First-principles data

* Mo2Ta2TiSe10 (P3m1): rev-vdW-DF2 unit cell volume (15 atoms) 315.5 Å³
* Sr2VWO6 (I4/m): r2SCAN+rVV10 volume of the unit cell 243.2 Å³, number of atoms in the cell 20
* orthorhombic SnSi2O6 (C222): MACE-MPA-0 (machine-learned potential) cell volume V 296.8 Å³, number of formula units Z 2, volume per atom 16.49 Å³
* tetragonal MoNi6Zn (P4/mmm): MACE-MPA-0 (machine-learned potential) unit cell volume (Z = 1) 93.29 Å³
* orthorhombic BaAgInSn2 (Imm2): PET-MAD-S 1.6 (machine-learned potential) unit cell volume (10 atoms) 288.4 Å³, volume per atom 28.84 Å³
* hexagonal Tl (P63/mmc): PBE0 volume of the unit cell 60.08 Å³, number of atoms in the cell 2
* RbVN2 (I-42d): HSE06 hybrid DFT unit-cell volume 273.5 Å³, number of formula units Z 4
* TiNbRh2Cu (Ama2): GAM unit cell volume (Z = 8) 640.6 Å³
* thortveitite-type Cd2As2O7 (C2/m): DFT (PBEsol) volume of the unit cell 305.4 Å³, number of formula units Z 2, volume per atom 13.88 Å³
* monoclinic SiSn (C2/c): r2SCAN meta-GGA conventional cell volume 429.1 Å³, number of formula units Z 8
* trigonal PdTe2 (P-3m1): PET-MAD-S 1.6 (machine-learned potential) volume of the unit cell (Z = 1) 75.88 Å³
* tetragonal Cs2TaOBr5 (I4mm): MACE-MPA-0 (machine-learned potential) volume of the conventional unit cell 679.4 Å³, number of formula units Z 2, volume per atom 37.75 Å³